Computed values

Formula & Symmetry & Theory & Volume of the unit cell [Å³] & Number of atoms in the cell \\
\hline
Ca7SnSi8Te8O48 & P312 & r2SCANh & 853.9 & 72 \\